crystal	symmetry	method	remark	result
rhombohedral CsSbB6O12	#148	r2SCAN+rVV10	-	net moment per formula unit 0.00 μB
hexagonal La3ScSb5	#193	r2SCAN+rVV10	-	magnetic moment 0.00 μB/formula unit
trigonal Pd3H2	#164	r2SCAN	-	total spin moment 0.00 μB/formula unit
hexagonal AcPd2In3	#191	PBE	-	net moment 0.00 μB/formula unit
orthorhombic MgSi2O5	#37	r2SCAN	-	total spin moment 0.00 μB per formula unit
tetragonal Ga2SiTe	#122	PBE	-	total magnetic moment 0.00 μB per formula unit
orthorhombic LiZnCl3	#36	r2SCAN+rVV10	-	total magnetic moment 0.00 μB/formula unit
orthorhombic Co2Ni2GaHg3	#69	rev-vdW-DF2	another spin order may be lower	magnetic moment per formula unit 1.36 μB
monoclinic W2Re3O2N8H5	#8	r2SCAN+rVV10	-	net moment per formula unit 0.00 μB
orthorhombic bismuth sulfide bromide	#62	HSE06+D3	-	magnetic moment 0.00 μB/formula unit
monoclinic Li4RhSnO6	#5	r2SCAN	-	net moment 0.00 μB/formula unit
tetragonal Mg10Pd9Au2	#139	r2SCAN	-	magnetic moment per formula unit 0.00 μB
trigonal InSb2O6	#162	r2SCAN+rVV10	-	magnetic moment 0.00 μB per formula unit
tetragonal AgBCl4	#82	PBEsol	-	magnetic moment 0.00 μB/formula unit
monoclinic Ag13Zn2	#12	r2SCAN	-	total spin moment 0.00 μB per formula unit
beta-silver(I) molybdate	-	r2SCAN+U+rVV10	-	magnetic moment 0.00 μB/formula unit
rhombohedral AlCr2VO6	#146	r2SCAN+U	-	magnetic moment per formula unit 0.00 μB
orthorhombic CuNi2(CN)3	#36	PBEsol	-	magnetic moment 2.00 μB per formula unit
cubic ZrMnSb	#216	r2SCAN	-	magnetic moment 1.99 μB per formula unit
tetragonal Co5Ru4	#139	PBEsol	another spin order may be lower	net moment 1.03 μB/formula unit
Y2BiO3Br3	P4/nmm	r2SCAN+rVV10	-	net moment per formula unit 0.00 μB
monoclinic Ag2Sb2MnSe6	#12	HSE06	another spin order may be lower	net magnetic moment per formula unit 4.52 μB
rock salt zirconium monoarsenide	-	PBE	-	total spin moment per formula unit 0.00 μB
triclinic Co2Pt3NiCuAu	#2	HSE12	another spin order may be lower	magnetic moment per formula unit 5.83 μB
Ho6FeBi2	P-62m	r2SCAN+rVV10	4f moments left out; the magnetic order is undecided	magnetic moment per formula unit 0.47 μB
trigonal PtAuTe4	#164	r2SCAN+D4	-	total spin moment 0.00 μB per formula unit
monoclinic strontium thiocyanate	#15	r2SCAN	-	net magnetic moment 0.00 μB/formula unit
Zr3N	R-3c	r2SCAN	-	net magnetic moment per formula unit 0.00 μB
orthorhombic TaTi2NbO8	#47	r2SCAN	another spin order may be lower	net magnetic moment 1.65 μB per formula unit
1T-HfTe2	P-3m1	r2SCAN	-	total spin moment per formula unit 0.00 μB
rhombohedral K4Au7Ge2	#166	r2SCAN	-	magnetic moment per formula unit 0.00 μB
monoclinic Na3CeU2N6	#12	r2SCAN	-	total magnetic moment per formula unit 0.00 μB